According to r²SCAN+rVV10, Sr2As (space group I4/mmm) has a formation energy of -1.06 eV per atom.
According to SCAN, trigonal F6 Li2 Pb1 (space group #150) (remark: doubtful: it includes the strain energy of another functional's geometry) has a formation energy of -2.58 eV per atom.